Ta<sub>6</sub>RhIr<sub>5</sub> [#71]
functional: r2SCAN
avg. Bader charge (Ta): 1.27 e
avg. Bader charge (Rh): -0.92 e
avg. Bader charge (Ir): -1.34 e

TbNi4Au [F-43m]
functional: r2SCAN
avg. Bader charge (Tb): 1.56 e
avg. Bader charge (Ni): -0.22 e
avg. Bader charge (Au): -0.69 e

C<sub>4</sub>H<sub>10</sub>N<sub>10</sub>O<sub>8</sub>P<sub>2</sub>Zn<sub>3</sub> [#15]
functional: r2SCAN+rVV10
avg. Bader charge (Zn): 1.35 e
avg. Bader charge (C): 1.69 e
avg. Bader charge (P): 3.87 e
avg. Bader charge (O): -1.52 e
avg. Bader charge (N): -1.14 e
avg. Bader charge (H): 0.50 e

AgH<sub>3</sub>C<sub>5</sub>O<sub>3</sub>S [#2]
functional: r2SCAN
avg. Bader charge (Ag): 0.73 e
avg. Bader charge (H): 0.11 e
avg. Bader charge (C): -0.06 e
avg. Bader charge (O): -1.39 e
avg. Bader charge (S): 3.38 e

Mg5Pt6Ga [Immm]
functional: r2SCAN
avg. Bader charge (Mg): 1.62 e
avg. Bader charge (Pt): -1.47 e
avg. Bader charge (Ga): 0.73 e

Hf<sub>4</sub>CP<sub>2</sub>N [#164]
functional: r2SCAN
avg. Bader charge (Hf): 1.87 e
avg. Bader charge (C): -2.21 e
avg. Bader charge (P): -1.64 e
avg. Bader charge (N): -1.99 e

In<sub>2</sub>Ti<sub>3</sub>S<sub>6</sub> [#2]
functional: r2SCAN
avg. Bader charge (In): 0.72 e
avg. Bader charge (Ti): 1.77 e
avg. Bader charge (S): -1.12 e

Pd15AgBi4 [P4/mmm]
functional: r2SCAN
avg. Bader charge (Pd): -0.19 e
avg. Bader charge (Ag): 0.11 e
avg. Bader charge (Bi): 0.69 e

Ca<sub>7</sub>NbSi<sub>2</sub>N<sub>9</sub> [#11]
functional: r2SCAN
avg. Bader charge (Ca): 1.48 e
avg. Bader charge (Nb): 2.25 e
avg. Bader charge (Si): 3.09 e
avg. Bader charge (N): -2.08 e

LaPtSb [#194]
functional: r2SCAN+rVV10
avg. Bader charge (La): 1.66 e
avg. Bader charge (Pt): -1.26 e
avg. Bader charge (Sb): -0.40 e

Cu<sub>3</sub>TiO<sub>4</sub> [#12]
functional: r2SCAN+U
avg. Bader charge (Cu): 0.80 e
avg. Bader charge (Ti): 2.39 e
avg. Bader charge (O): -1.20 e

stibnite Sb2S3 [Pnma]
functional: r2SCAN+rVV10
avg. Bader charge (Sb): 1.28 e
avg. Bader charge (S): -0.85 e

MgZrPd<sub>2</sub>Al<sub>2</sub> [#164]
functional: r2SCAN
avg. Bader charge (Mg): 1.59 e
avg. Bader charge (Zr): 1.45 e
avg. Bader charge (Pd): -2.59 e
avg. Bader charge (Al): 1.07 e

Mg6Rh5Ag [Cmmm]
functional: r2SCAN
avg. Bader charge (Mg): 1.58 e
avg. Bader charge (Rh): -1.69 e
avg. Bader charge (Ag): -1.04 e

Ca<sub>3</sub>MnO<sub>4</sub> [#12]
functional: r2SCAN+U
avg. Bader charge (Ca): 1.52 e
avg. Bader charge (Mn): 1.45 e
avg. Bader charge (O): -1.50 e

Ba2ZnAs2 [P21/c]
functional: r2SCAN+rVV10
avg. Bader charge (Ba): 1.33 e
avg. Bader charge (Zn): 0.17 e
avg. Bader charge (As): -1.42 e

LaYInGa [#99]
functional: r2SCAN
avg. Bader charge (La): 1.16 e
avg. Bader charge (Y): 1.46 e
avg. Bader charge (In): -1.23 e
avg. Bader charge (Ga): -1.39 e

Ta<sub>4</sub>AuAlC<sub>2</sub> [#187]
functional: r2SCAN
avg. Bader charge (Ta): 1.34 e
avg. Bader charge (Au): -1.11 e
avg. Bader charge (Al): -0.18 e
avg. Bader charge (C): -2.03 e

ScRhInAl4 [P4/mmm]
functional: r2SCAN
avg. Bader charge (Sc): 1.36 e
avg. Bader charge (Rh): -4.42 e
avg. Bader charge (In): -1.18 e
avg. Bader charge (Al): 1.06 e

C<sub>16</sub>H<sub>13</sub>NO<sub>5</sub> [#2]
functional: r2SCAN+rVV10
avg. Bader charge (C): 0.19 e
avg. Bader charge (H): 0.09 e
avg. Bader charge (O): -0.91 e
avg. Bader charge (N): 0.38 e

maricite-type AgMnVO<sub>4</sub>
functional: r2SCAN+U
avg. Bader charge (Ag): 0.69 e
avg. Bader charge (Mn): 1.62 e
avg. Bader charge (V): 2.25 e
avg. Bader charge (O): -1.14 e